Ca2WO5 (C2) was studied in HSE06 hybrid DFT, where its clamped-ion dielectric permittivity ε(∞) equals 3.26, its real part of the refractive index equals 1.80, its birefringence δ equals 0.083, its reflectivity below the band gap equals 0.082 and its clamped-ion polarisability equals 12.3 Å³ per formula unit.

BeGeN2 (I-42d) was studied in PET-OMAD-S (machine-learned potential), where its average volume per atom equals 9.2 Å^3/atom.